{"compound": "monoclinic arsenic(III) selenide", "space_group": "P21/c", "method": "HSE06 + spin-orbit coupling", "undoped conductivity over relaxation time (900 K) [×10¹⁸ per Ω m s]": 6.5e-05}
{"compound": "CMo2", "space_group": "P-3m1", "method": "HSE06", "density of states within about 0.2 eV of the Fermi level [states/eV per atom]": 0.379, "mean Fermi velocity [10⁵ m/s]": 7.717}
{"compound": "NiRu2Pt", "space_group": "Pmm2", "method": "r2SCAN", "plasma frequency [eV]": 5.58, "rms Fermi velocity [×10⁵ m/s]": 4.25, "resistivity times mean free path [×10⁻¹⁶ Ω m²]": 7.18, "lowest plasma frequency [eV]": 4.29, "highest plasma frequency [eV]": 6.68, "resistivity times mean free path along best axis [×10⁻¹⁶ Ω m²]": 4.69}
{"compound": "Na2ReO3", "space_group": "P63/mcm", "system": "at T = 300 K", "method": "r2SCAN", "lattice thermal conductivity [W/(m K)]": 3.2, "isotopically pure lattice thermal conductivity [W/(m K)]": 3.2, "lattice thermal conductivity in 100 nm grains [W/(m K)]": 2.2, "lattice thermal diffusivity [mm²/s]": 1.3, "isochoric heat capacity [MJ/(m³ K)]": 2.49, "heat capacity weighted anharmonic linewidth percent of frequency": 3.2}
{"compound": "BaAgBiTe3", "space_group": "P21/m", "method": "r2SCAN + spin-orbit coupling", "remark": "The undoped crystal's own electrons and holes change the coefficient by 10 μV/K or more up to 10¹⁸ per cm³ at 300 K, up to 10¹⁹ at 600 K and up to 10²⁰ at 900 K, and the second set's often at heavier doping and lower temperature too. Those values, of which some even have their sign reversed, hang on the gap, and on giving electrons and holes the same relaxation time. r2SCAN usually makes a gap too narrow. HSE06 gives these bands a gap of 0.54 eV", "undoped Seebeck coefficient (300 K) [μV/K]": -292, "undoped Seebeck coefficient (600 K) [μV/K]": -162, "undoped Seebeck coefficient (900 K) [μV/K]": -117}
{"compound": "NbNiCo4", "space_group": "F-43m", "method": "PET-OMat-S (machine-learned potential)", "shear modulus (Hill average) [GPa]": 75.45, "Young's modulus (Hill average) [GPa]": 199.3, "elastic constant C11 [GPa]": 275.0, "elastic constant C12 [GPa]": 140.4, "elastic constant C44 [GPa]": 81.45, "Poisson's ratio (Hill average)": 0.321}
{"compound": "ScRh3B2", "space_group": "P6/mmm", "method": "r2SCAN-L", "calculated band gap [eV]": 0.00}
{"compound": "LuRu3O9", "space_group": "P21/m", "method": "r2SCAN", "hole mass (along b) [m_e]": 3.7, "hole mass (at 33° from the normal to the ab plane) [m_e]": 4.4, "hole mass (at 33° from a) [m_e]": 14}
{"compound": "Y3Pd2Au", "space_group": "P21/m", "method": "r2SCAN", "elastic constant (C11) [GPa]": 129, "elastic constant (C12) [GPa]": 83.1, "elastic constant (C13) [GPa]": 68.2, "elastic constant (C22) [GPa]": 128, "elastic constant (C23) [GPa]": 73.6, "elastic constant (C33) [GPa]": 110}
{"compound": "Li2AuF6", "space_group": "P42/mnm", "method": "r2SCAN", "volume [Å³/atom]": 11.5}
{"compound": "Hf2Ga/4H-SiC(000-1) Schottky contact", "method": "r2SCAN", "interface energy [J/m²]": 0.79}
{"compound": "Li2CuBr2Cl", "space_group": "Cmc21", "method": "r2SCAN", "mean Bader charge (Li) [e]": 0.90, "mean Bader charge (Cu) [e]": 0.59, "mean Bader charge (Br) [e]": -0.81, "mean Bader charge (Cl) [e]": -0.78}